CsZn₃F₉ (space group P6/mmm) was studied in r2SCAN, where its unit-cell volume equals 183.2 Å³ and its number of atoms in the cell equals 13.

TiCu₂Ag (space group P4mm) was studied in r2SCAN, where its unit-cell volume equals 56.75 Å³ and its number of atoms in the cell equals 4.

GeV₄C₄Sn (space group P3m1) was studied in MACE-MPA-0 (machine-learned potential), where its unit-cell volume equals 133.9 Å³ and its number of formula units Z equals 1.

Within r2SCAN+rVV10, FeScSe3 (space group Fmm2) is found to have a unit-cell volume (Z = 16) of 1917 Å³ and a volume per atom of 23.96 Å³.